Simulation summary

| Compound | Symmetry | Case | Theory | Remark | Result |
|---|---|---|---|---|---|
| AlGaSiO5 | Cmc21, no. 36 | - | r²SCAN+D4 | - | electron effective mass m* 0.42 mₑ |
| Ba8SrAu5 | C2/m, no. 12 | - | DFT-r2SCAN | - | saturation magnetisation μ_0M_s 0.005 T; spin polarization of the density of states at the Fermi level 0.0 % |
| PbUO4 | Pbcm | F on O's site, site 8e at 0.3 0.09 0.58 | DFT-HSE06 | - | (0/+) defect level above the top of the valence band 1.60 eV; (0/+) defect level below the bottom of the conduction band 1.54 eV |
| a-Hf0.36Si0.26Nb0.23Y0.15O2.04 | - | - | r²SCAN+rVV10 | a learned potential made the glass | mean Born effective charge (BEC) on hafnium atoms 4.92 e; mean Born effective charge (BEC) on niobium atoms 5.45 e; mean Born effective charge (BEC) on oxygen atoms -2.24 e; mean Born effective charge (BEC) on silicon atoms 3.56 e; mean Born effective charge (BEC) on yttrium atoms 3.99 e |
| Cd3BeO4 | Pmn21 | - | r²SCAN + spin-orbit coupling | The undoped crystal's own electrons and holes change the coefficient by 10 μV/K or more up to 10¹⁹ per cm³ at 900 K, and the second set's often at heavier doping and lower temperature too. Those values, of which some even have their sign reversed, hang on the gap, and on giving electrons and holes the same relaxation time. r2SCAN usually makes a gap too narrow. HSE06 gives these bands a gap of 1.84 eV | σa/τ (undoped, 600 K) 0.0016 ×10¹⁸ per Ω m s; σa/τ (undoped, 900 K) 0.054 ×10¹⁸ per Ω m s; ratio of b-axis electrical conductivity to relaxation time at 600 K without doping 0.0015 ×10¹⁸ per Ω m s; ratio of b-axis electrical conductivity to relaxation time at 900 K without doping 0.051 ×10¹⁸ per Ω m s; undoped electrical conductivity over relaxation time along the c axis at 600 K 0.0014 ×10¹⁸ per Ω m s; undoped electrical conductivity over relaxation time along the c axis at 900 K 0.049 ×10¹⁸ per Ω m s |
| K2NaAlAs2 | Ibam, no. 72 | - | r²SCAN+rVV10 | - | per-axis rms displacement of K atoms from equilibrium at 298 K 0.149 angstrom; per-axis rms displacement of Na atoms from equilibrium at 298 K 0.131 angstrom; per-axis rms displacement of Al atoms from equilibrium at 298 K 0.103 angstrom; per-axis rms displacement of As atoms from equilibrium at 298 K 0.107 angstrom |
| MnSb3(PO4)6 | P1, no. 1 | - | r²SCAN+U | without LO-TO splitting | highest optical phonon frequency at Γ 1279 cm⁻¹ |
| Ag2InGaS4 | I-4 | N on S's site, in the growth that favours it most | r²SCAN with HSE06 band edges | - | formation energy (EF = Eg/2) 3.15 eV |